Computed values

Compound	Symmetry	System	Method	Remark	Result
Tl2SeCl6	Fm-3m	-	r²SCAN+rVV10 shifted to the HSE06 gap	-	onset of direct absorption at 10 per μm 3.36 eV; direct absorption at 589 nm 0.00 per μm; efficiency of an ideal solar cell 0.5 μm thick by direct absorption 2.2 %
CsRbGeCl$_4$	I4mm	-	hybrid DFT (HSE06)	-	volume 33.6 Å³ per atom
ZnAlBO4	I-4	at 8 GPa	r²SCAN+D3(BJ)-ATM	-	mean electronic relative permittivity 2.979; long-wavelength refractive index (mean over directions) 1.726; birefringence (extraordinary less ordinary index) -0.005
P4/mmm BaNb7O9(001) on Pm-3m BaZrO3(100)	-	-	r²SCAN+rVV10 with HSE06 band edges	this method failed a lab check: a barrier's change between two metals on one substrate	electron barrier 1.31 eV; hole barrier 3.36 eV